Calculated properties

Crystal	Symmetry	Case	Theory	Result
rhombohedral As₂LaLi₂Pd₂	R3̄m	-	DFT (r2SCAN)	net magnetic moment 0.00 μB/atom
SnGe3	P-4m2	neutral Sn vacancy, 32-atom cell, Sn-rich	DFT (PBE)	formation energy 2.13 eV